Simulation summary

Eu3Ga2As4 (C2/c, no. 15); r2SCAN+rVV10; elastic tensor component C44 22.8 GPa; elastic tensor component C55 28.2 GPa; elastic tensor component C66 32.3 GPa; elastic tensor component C15 0.3 GPa; elastic tensor component C25 -1.0 GPa; elastic tensor component C35 -11.1 GPa
Hf2TiIn3 (Cmmm, no. 65); DFT-r2SCAN; Fermi-level DOS projected onto Hf 5d orbitals (per eV per Hf atom) 0.74; Fermi-level DOS projected onto Ti 3d orbitals (per eV per Ti atom) 0.88; Fermi-level DOS projected onto In 5s orbitals (per eV per In atom) 0.018; Fermi-level DOS projected onto In 5p orbitals (per eV per In atom) 0.15